Computed values

crystal  symmetry  method  result
tetragonal Ca₂RhO₄  I4/mmm, tetragonal  MACE-MPA-0 (machine-learned potential)  conventional cell volume (Z = 2) 181.2 Å³
orthorhombic YSc₄O  Cmcm, orthorhombic  r²SCAN  unit cell volume (Z = 4) 504.0 Å³
orthorhombic CoPt₂NiAl₄  Cmmm, orthorhombic  PET-OMat-S (machine-learned potential)  conventional cell volume (Z = 2) 212.6 Å³; volume per atom 13.29 Å³
triclinic Sr₆Al₃GaAs₈  P1, triclinic  PBEsol  volume of the conventional unit cell 475.3 Å³; number of formula units Z 1
Sr5Te2S2Se  C2/m  r²SCAN  cell volume (20 atoms) 642.8 Å³; volume per atom 32.14 Å³
tetragonal CdPbN₂  I4̄2d, tetragonal  WC  volume of the conventional unit cell (Z = 4) 275.7 Å³
Pt3Ni3Ge2Si  P-62m  r²SCAN  conventional cell volume (9 atoms) 119.1 Å³
monoclinic Mg₂HfZrN₄  P2/m, monoclinic  MS-PBEl  unit cell volume 91.21 Å³; number of formula units Z 1
monoclinic TaMn₇Ni₈As₈  Pm, monoclinic  r²SCAN  cell volume (Z = 1) 330.5 Å³
orthorhombic HoTe₃ (holmium tritelluride)  Cmcm, orthorhombic  r2SCAN+rVV10  unit cell volume (Z = 4) 473.3 Å³
tetragonal PbSn₄SeTe₄  I4mm, tetragonal  LDA  cell volume (Z = 2) 599.1 Å³; volume per atom 29.96 Å³
monoclinic SnTaNbO₆  Cm, monoclinic  SevenNet-0 (machine-learned potential)  cell volume (18 atoms) 276.4 Å³
monoclinic Cd₃Hg₃Se₂TeS₃  Cm, monoclinic  Stillinger-Weber (force field)  unit cell volume (Z = 2) 653.8 Å³
ZrSn3S8  R-3m  PBE  volume of the conventional unit cell (hexagonal axes, 36 atoms) 881.9 Å³; volume per atom 24.50 Å³
monoclinic Sc₄SbTe₄  C2/m, monoclinic  r²SCAN  unit cell volume 504.3 Å³; number of atoms in the cell 18; volume per atom 28.02 Å³
orthorhombic lanthanum gallate  -  r²SCAN  unit cell volume (Z = 4) 237.2 Å³
cubic MnFe₂Si  Fm3̄m, cubic  SevenNet-l3i5 (machine-learned potential)  unit cell volume 174.5 Å³; number of formula units Z 4; volume per atom 10.90 Å³
orthorhombic GeSi₃  Pmma, orthorhombic  PBE  unit-cell volume 169.4 Å³; number of formula units Z 2
triclinic InGa₃Al₂P₂As₄  P1, triclinic  PET-OMat-S (machine-learned potential)  conventional cell volume 282.8 Å³; number of atoms in the cell 12
cubic BaTaO₃  Pm3̄m, cubic  r²SCAN  volume of the conventional unit cell 68.50 Å³; number of formula units Z 1
monoclinic Rb₂Be₂PtSe₄  C2/m, monoclinic  r2SCAN+rVV10  unit-cell volume (18 atoms) 426.2 Å³; volume per atom 23.68 Å³
rhombohedral CoSc₂O  R3̄m, rhombohedral  HSEsol  unit-cell volume (hexagonal axes) 157.2 Å³; number of atoms in the cell 12; volume per atom 13.10 Å³
monoclinic Cr₂Rh₂CoNi  Pm, monoclinic  vdW-DF2  unit-cell volume 77.48 Å³; number of formula units Z 1
monoclinic Ti₄Ni₂Al₅  P2/m, monoclinic  PBEsol  volume of the unit cell (11 atoms) 166.5 Å³